Computed values

| Formula | Symmetry | Case | experiment | Functional | Remark | Result |
|---|---|---|---|---|---|---|
| common salt | - | - | - | DFT-PBE | - | hole effective mass m_h* harmonically averaged over directions 1.289 m₀ |
| FeSbO4 | Cm | - | - | DFT-r2SCAN | - | max. atomic moment 3.91 μB; spontaneous magnetization 0.29 T; E(lowest non-FM order) − E(FM) -112 meV per magnetic atom |
| wurtzite boron monophosphide | P63mc | - | BP (zincblende, F-43m): electron mass 0.67 m_e (300 K) | SCAN | - | electron band mass 0.34 m₀ |
| hexagonal BaNiAs | P63/mmc | - | - | DFT-r2SCAN | the magnetic order is undecided | magnetic moment 0.08 μ_B/atom |
| 4H-SiC, doped with 10^20.15 cm⁻³ Al, grown at 2200 °C with anion share 1 | - | - | - | HSE06 defect energies in mass action | - | common logarithm of the number of holes per cubic centimeter 19.14; solute supersaturation Δμ -0.142 eV |
| orthorhombic chromous orthosilicate | Fddd | double counting: following, kelvin: 600 | - | PBEsol+DMFT at 600 K | - | magnetic-ion PDOS normalized to the total DOS at the poorer DMFT gap edge (0 when the gap is absent or determined by a wide band) 82 % |
| monoclinic AgCr3V2S8 | Cm | - | - | DFT-r2SCAN | - | theoretical density 4.07 g/cm³; cohesive energy 4.29 eV/atom; electronic density of states at the Fermi level N(E_F) 0.147 per eV per atom |
| monoclinic LiZnAlF6 | P2 | - | - | DFT-r2SCAN | - | V/N 9.9 Å3/atom |
| Li2S | Pnma | - | - | DFT-HSE06 | - | theoretical VBM–CBM gap 4.91 eV |
| trigonal In3STe2 | P-3m1 | - | - | PET-OMAD-S (machine-learned potential) | without LO-TO splitting | highest-frequency Γ mode without LO–TO splitting 143 cm-1 |
| orthorhombic silicon(IV) sulfide | Ibam | -0.75% strain applied along the [010] axis | - | DFT-HSE06 | - | theoretical minimum direct band gap 4.150 eV |
| hexagonal TiTaCu2 | P-6m2 | - | - | vdW-DF-cx | - | D(E) averaged from about 0.2 eV below to about 0.2 eV above E_F 1.018 states/eV per atom; mean carrier speed at the Fermi energy 2.664 10⁵ m/s |